First-principles data

According to PBEsol, orthorhombic Ga4As3Sb (Pmm2) has a cell volume V of 192.6 Å³ and a number of formula units Z of 1.
At the r2SCAN level, orthorhombic CaNi5B2 (Immm) shows a cell volume V of 177.4 Å³, a number of atoms in the cell of 16 and a volume per atom of 11.09 Å³.
At the PBE level, orthorhombic Pd2GeSi (Pmn2_1) shows a cell volume V of 126.6 Å³ and a number of formula units Z of 2.
According to PBEsol, cubic Y3TiO (Pm-3m) has a cell volume V (5 atoms) of 104.7 Å³.
At the Stillinger-Weber (force field) level, CdHg4Te5 (Imm2) shows a cell volume V of 675.1 Å³ and a number of formula units Z of 2.
At the optB88-vdW level, chalcopyrite copper aluminum ditelluride shows a cell volume V (Z = 4) of 448.6 Å³ and a volume per atom of 28.04 Å³.
According to PET-MAD-S 1.6 (machine-learned potential), rock-salt tantalum carbide has a cell volume V (Z = 4) of 88.81 Å³.
According to r2SCAN, WTiO4 (Cmmm) has a cell volume V (12 atoms) of 129.5 Å³.
According to GFN1-xTB (tight binding), NiSi2 (Fm-3m) has a cell volume V of 179.6 Å³ and a number of formula units Z of 4.
According to HSE12, orthorhombic VWRhNi (Pmmm) has a cell volume V (Z = 1) of 51.84 Å³.
At the rev-vdW-DF2 level, rhombohedral CaLaS2 (R-3m) shows a cell volume V (hexagonal axes) of 289.8 Å³ and a number of formula units Z of 3.
According to r2SCAN, tetragonal Ba5Pt2Sn (I4/mcm) has a cell volume V of 1186 Å³ and a number of formula units Z of 4.
According to r2SCAN+rVV10, tetragonal Zn2TeSe (I-42d) has a cell volume V of 402.2 Å³ and a number of formula units Z of 4.
At the PET-OMat-S (machine-learned potential) level, tetragonal GaGe2Sb (I-42d) shows a cell volume V of 435.6 Å³ and a number of atoms in the cell of 16.
According to r2SCAN, tetragonal LuZrF7 (P-42_1m) has a cell volume V of 271.3 Å³, a number of atoms in the cell of 18 and a volume per atom of 15.07 Å³.
According to r2SCAN, cubic RhSbTe (P2_13) has a cell volume V of 268.2 Å³, a number of formula units Z of 4 and a volume per atom of 22.35 Å³.
According to r2SCAN+rVV10, Ag2InTaTe4 (I-42m) has a cell volume V (Z = 2) of 541.6 Å³.
At the PBEsol level, 3R-copper aluminum oxide shows a cell volume V (hexagonal axes) of 118.9 Å³ and a number of formula units Z of 3.
At the r2SCAN+rVV10 level, Au2SbAsTe2 (P21) shows a cell volume V of 327.4 Å³, a number of atoms in the cell of 12 and a volume per atom of 27.28 Å³.
At the r2SCAN+rVV10 level, Y6Bi3Sb2Te (C2/m) shows a cell volume V (24 atoms) of 726.2 Å³.
At the r2SCAN level, tetragonal ordered Zr0.75Ti0.25O2 (I-42m) shows a cell volume V of 265.9 Å³ and a number of atoms in the cell of 24.
At the HSE06 level, tetragonal Cs2MgSnS4 (I-42m) shows a cell volume V of 488.4 Å³, a number of formula units Z of 2 and a volume per atom of 30.53 Å³.
According to r2SCAN+rVV10, Ca3Pb2As2Se2 (P-3m1) has a cell volume V of 245.4 Å³, a number of formula units Z of 1 and a volume per atom of 27.27 Å³.
According to r2SCAN, rhombohedral germanium carbide (R-3m) has a cell volume V (hexagonal axes, 12 atoms) of 148.0 Å³ and a volume per atom of 12.33 Å³.
According to PET-OMat-S (machine-learned potential), orthorhombic Ca2MgPAs (Cmc2_1) has a cell volume V of 496.1 Å³ and a number of formula units Z of 4.
According to r2SCAN, monoclinic LiMg2Al2PTe4 (P2_1) has a cell volume V of 581.0 Å³, a number of formula units Z of 2 and a volume per atom of 29.05 Å³.
According to r2SCAN, rhombohedral Ga7P4N3 (R3m) has a cell volume V (hexagonal axes) of 684.5 Å³ and a number of atoms in the cell of 42.
At the MACE-MPA-0 (machine-learned potential) level, cubic RuCrCoGa (F-43m) shows a cell volume V of 203.8 Å³ and a number of formula units Z of 4.
At the r2SCAN level, tetragonal Sr2PtN2 (I4/mmm) shows a cell volume V of 190.8 Å³ and a number of formula units Z of 2.
At the r2SCAN0 level, Lu8Zr5O22 (Amm2) shows a cell volume V of 1108 Å³ and a number of formula units Z of 2.
At the vdW-DF-C09 level, orthorhombic magnesium manganite (Cmc2_1) shows a cell volume V (28 atoms) of 265.6 Å³.
At the HSE06 level, monoclinic Nb3W6Mo2 (C2/m) shows a cell volume V of 355.4 Å³ and a number of formula units Z of 2.